Computed values

tetragonal Al₂CMn₂Y in P4/mmm | MS-PBEl (remark: other calculations of this phase find no net moment) | magnetic moment 2.27 μB per formula unit
tetragonal Ge₄Ni₁₇Si₃Ti₆ in I4/mmm | r2SCAN | magnetic moment 0.00 μB per formula unit